According to DFT-r2SCAN, a (1 1 -1) slab of LiTa3O8 [C2/c] has a specific surface energy of 1.18 J/m2.
According to r2SCAN+U, a (31-42) slab of gadolinium chromium borate [R32] (remark: may be polar) has a specific surface energy of 1.61 J/m2.
According to DFT-r2SCAN, a (0001) slab of KLiLu2O4 [P-3m1] (remark: may be polar) has a specific surface energy of 2.13 J/m2.
According to r2SCAN+rVV10, a (0 1 0) slab of carbon disulphide [Cmce] has a specific surface energy of 0.11 J/m2.